Ba₂Zn₃F₁₀ (C2/m, monoclinic) by r2SCAN meta-GGA -> cell volume 817.2 Å³, number of formula units Z 4
BaSrPdAg₃Ga₄ (I2₁2₁2₁, orthorhombic) by DFT (PBEsol) -> cell volume 858.1 Å³, number of atoms in the cell 40
ZrAuCu₄ (F-43m, cubic) by HISS -> cell volume 335.5 Å³, number of atoms in the cell 24, volume per atom 13.98 Å³
Y₃ScGa₂N₆ (Pmmm, orthorhombic) by DFT (PBEsol) -> cell volume (Z = 1) 150.5 Å³